Simulation summary

r²SCAN gives rhombohedral TiNb3V7Mo (R3m, No. 160) a total magnetic moment per atom of 0.0 μ_B/atom.
HSE gives F on the S site in monoclinic LaAg3P2S8 (C2/c, No. 15) (8f site, fractional coordinates 0.14, 0.25, 0.31) a (-/+) charge transition level above the VBM of 1.53 eV and a (-/+) charge transition level below the CBM of 1.51 eV.
HSE predicts that SrHf2S4 (Cmcm) has a theoretical band gap of 0.0 eV.
HSE06+SOC predicts that electrons in monoclinic Y3ScS6 (P21/m, No. 11) has a 300 K Seebeck coefficient when doped to 1e+18 carriers per cubic centimeter of -479 μV/K, a 300 K Seebeck coefficient when doped to 1e+19 carriers per cubic centimeter of -283 μV/K, a 300 K Seebeck coefficient when doped to 1e+20 carriers per cubic centimeter of -111 μV/K and a 300 K Seebeck coefficient when doped to 1e+21 carriers per cubic centimeter of -18 μV/K.
r²SCAN gives La3CuN (Pnma) a La 5d partial density of states at the Fermi level per eV per La atom of 0.72, a La 4f partial density of states at the Fermi level per eV per La atom of 0.053, a Cu 3d partial density of states at the Fermi level per eV per Cu atom of 0.089 and a N 2p partial density of states at the Fermi level per eV per N atom of 0.051.
r²SCAN predicts that orthorhombic Sc3Pt4Ga4 (Immm, No. 71) has a mean Bader effective charge QB of Sc of 1.68 e, a mean Bader effective charge QB of Pt of -1.66 e and a mean Bader effective charge QB of Ga of 0.40 e.
r²SCAN gives Ba3Ag2Cd2As4 (P-3m1) a B0 of 50 GPa.
r²SCAN gives a neutral Zn vacancy in L12 Pt3Zn (Pm-3m, No. 221) (Zn-rich) a formation energy before geometry optimization of 2.16 eV and a change in net magnetisation of 0.0 μ_B.